Computed values

VSn3Ba4O12 (space group I4/mmm)
functional: r2SCAN+U
net magnetic moment: 1.0 μB per formula unit

Fe5Pt2PdNi2 (space group P4/mmm)
functional: EV93
remark: another spin order may be lower
magnetic moment per formula unit: 16.51 μB

Ni2ReTe6 (space group P-31m)
functional: LDA
magnetic moment: 0.00 μB per formula unit

CrP4 (space group C2/c)
functional: revTPSS
net magnetic moment: 0.00 μB per formula unit

Pd2Rh (space group I4/mmm)
functional: r²SCAN
total magnetic moment: 2.2 μB/formula unit

AgZnAlO3 (space group Cm)
functional: r²SCAN
total spin moment per formula unit: 0.00 μB

BiLa27As26 (space group Pm-3m)
functional: r2SCAN+rVV10
net magnetic moment per f.u.: 0.00 μ_B

Sr3Hg (space group Pnma)
functional: GGA-PBE
total spin moment: 0.00 μB/formula unit

chalcopyrite CuBS2
functional: r²SCAN
total magnetic moment: 0.00 μB per formula unit

AlFeLa2O6 (space group P4/mmm)
functional: LDA
remark: another spin order may be lower
net magnetic moment: 3.67 μB/formula unit

OsTl2KBr8 (space group P2/m)
functional: r2SCAN+rVV10
magnetic moment per formula unit: 0.00 μB

FeScLa2O6 (space group R-3)
functional: PBE+U
remark: other calculations of this phase find no net moment
total magnetic moment: 5.0 μB/formula unit

GaInGe2Te (space group R3m)
functional: r2SCAN+rVV10
net magnetic moment: 0.00 μB/formula unit

Ga2MgGeN4 (space group Pmn2_1)
functional: HSE
net magnetic moment: 0.00 μB per formula unit

Pb2Mg3Na2 (space group Pmma)
functional: r²SCAN
total spin moment per formula unit: 0.00 μB

Cu3Ti2 (space group P4/nmm)
functional: r²SCAN
magnetic moment: 0.00 μB/formula unit

Ca2GaVO6 (space group Fm-3m)
functional: PBE+U
total magnetic moment per formula unit: 0.00 μB

GaNiRhMn (space group F-43m)
functional: HSE
total magnetic moment per formula unit: 5.11 μB

CoNi4Au3 (space group Cmmm)
functional: r2SCAN+rVV10
remark: another spin order may be lower
M_tot: 4.60 μB per formula unit

MnY2SbO7 (space group Imma)
functional: PBE+U
remark: other calculations of this phase find no net moment
net magnetic moment per f.u.: 4.00 μ_B

GaZn2Mo (space group P4/mmm)
functional: r²SCAN
remark: the magnetic order is undecided
magnetic moment: 0.54 μB per formula unit

SrMnN2 (space group P21)
functional: r²SCAN
total spin moment per formula unit: 0.00 μB

NbTiNdO6 (space group P3)
functional: r²SCAN
remark: 4f moments left out
magnetic moment: 0.00 μB/formula unit

vacancy-ordered double perovskite ZrRb2Cl6 (space group Fm-3m)
functional: r²SCAN
magnetic moment per formula unit: 0.00 μB